According to mBEEF, Na2SrO2 (P-3m1) has a conventional cell volume of 75.69 Å³ and a number of atoms in the cell of 5.

According to MACE-MPA-0 (machine-learned potential), NiPd3Au3In2 (Cm) has a conventional cell volume (18 atoms) of 302.8 Å³.

At the rVV10 level, GaCl (C2/m) shows a conventional cell volume of 218.8 Å³ and a number of atoms in the cell of 8.

According to r2SCAN, Sm11Mg9Ni4 (Cmmm) has a conventional cell volume of 1218 Å³ and a number of formula units Z of 2.